Simulation summary

r2SCAN meta-GGA predicts that CrMnRh2 in P4/mmm (remark: metallic, and in good metals electrons carry most of the heat) has a B/G of 1.81, a longitudinal sound velocity of 5.61 km s⁻¹, a transverse acoustic velocity of 3.17 km s⁻¹, an average speed of sound of 3.52 km s⁻¹, a characteristic Debye temperature Θ of 439 K and a κ_min of 1.2 W/(m·K).

r2SCAN meta-GGA predicts that NaVS2 in R3m has a B/G of 1.85, a longitudinal sound velocity of 5.78 km s⁻¹, a transverse acoustic velocity of 3.24 km s⁻¹, an average speed of sound of 3.61 km s⁻¹, a characteristic Debye temperature Θ of 408 K and a κ_min of 0.99 W/(m·K).

r2SCAN meta-GGA gives CaAg4Al2 in I4/mmm (remark: metallic, and in good metals electrons carry most of the heat) a B/G of 2.87, a longitudinal sound velocity of 4.35 km s⁻¹, a transverse acoustic velocity of 2.12 km s⁻¹, an average speed of sound of 2.38 km s⁻¹, a characteristic Debye temperature Θ of 268 K and a κ_min of 0.68 W/(m·K).

r2SCAN meta-GGA gives In2AsSe in R-3m (remark: metallic, and in good metals electrons carry most of the heat) a B/G of 1.87, a longitudinal sound velocity of 4.14 km s⁻¹, a transverse acoustic velocity of 2.31 km s⁻¹, an average speed of sound of 2.57 km s⁻¹, a characteristic Debye temperature Θ of 267 K and a κ_min of 0.59 W/(m·K).